Formula & Space group & Functional & Result \\
\hline
orthorhombic calcium bismuth titanate & - & r2SCAN shifted to the HSE06 gap with spin–orbit coupling & static index of refraction (electronic only) 2.37; high-frequency dielectric constant 5.61; real part of the complex refractive index at 589 nm 2.46; long-wavelength Δn 0.062; optical anisotropy Δn (589 nm) 0.074; Abbe value 20 \\
MoBa2O3F4 & Cc & r2SCAN shifted to the HSE06 gap & static index of refraction (electronic only) 1.82; high-frequency dielectric constant 3.30; real part of the complex refractive index at 589 nm 1.85; long-wavelength Δn 0.098; optical anisotropy Δn (589 nm) 0.115; Abbe value 31 \\
ThAgRbS3 & Cmcm & r2SCAN+rVV10 shifted to the HSE06 gap & static index of refraction (electronic only) 2.30; high-frequency dielectric constant 5.28; real part of the complex refractive index at 589 nm 2.42; long-wavelength Δn 0.184; optical anisotropy Δn (589 nm) 0.225; Abbe value 14 \\
AuS2Br & C222_1 & r2SCAN+rVV10 shifted to the HSE06 gap & static index of refraction (electronic only) 3.02; high-frequency dielectric constant 9.13; real part of the complex refractive index at 589 nm 4.53; long-wavelength Δn 1.134; optical anisotropy Δn (589 nm) 3.072; lowest photon energy with direct absorption coefficient α_dir ≥ 1 μm⁻¹ 1.55 eV \\
MgBi4O9 & P2/c & r2SCAN shifted to the HSE06 gap & static index of refraction (electronic only) 2.32; high-frequency dielectric constant 5.38; real part of the complex refractive index at 589 nm 2.49; long-wavelength Δn 0.150; optical anisotropy Δn (589 nm) 0.177; lowest photon energy with direct absorption coefficient α_dir ≥ 1 μm⁻¹ 2.58 eV \\
C6H5N3O2 & P212121 & r2SCAN+rVV10 shifted to the HSE06 gap & static index of refraction (electronic only) 2.02; high-frequency dielectric constant 4.10; real part of the complex refractive index at 589 nm 2.32; long-wavelength Δn 0.423; optical anisotropy Δn (589 nm) 0.656; Abbe value 2.5 \\
AgAcS2 & P-42_1m & r2SCAN+rVV10 shifted to the HSE06 gap & static index of refraction (electronic only) 2.41; high-frequency dielectric constant 5.80; real part of the complex refractive index at 589 nm 2.56; long-wavelength Δn 0.115; optical anisotropy Δn (589 nm) 0.138; lowest photon energy with direct absorption coefficient α_dir ≥ 1 μm⁻¹ 2.80 eV \\
Cu2Mn3O8 & C2/m & r2SCAN+U shifted to the HSE06 gap & static index of refraction (electronic only) 2.45; high-frequency dielectric constant 6.00; real part of the complex refractive index at 589 nm 2.58; long-wavelength Δn 0.167; optical anisotropy Δn (589 nm) 0.213; Abbe value 13 \\